First-principles data

Compound & Symmetry & Theory & Result \\
\hline
ReS3SeV & P3m1 & PBEsol+DMFT & Sommerfeld coefficient γ 14.286 mJ/(mol K²) \\
L12 GeMn3 & - & r2SCAN & mass-specific heat capacity at 300 K 0.413 kJ/(kg K); electronic part of the specific heat 1.6 J/(mol K) \\